r²SCAN predicts that Ag1 La1 O12 P4 (P21/c, monoclinic) has a field gradient Vzz (Ag) of 3.97 ×10²¹ V/m², a field gradient's asymmetry (Ag) of 0.35, a field gradient Vzz (La) of 9.17 ×10²¹ V/m², a field gradient's asymmetry (La) of 0.85, a quadrupole coupling size (La) of 45.7 MHz and a highest NQR line (La) of 9.03 MHz.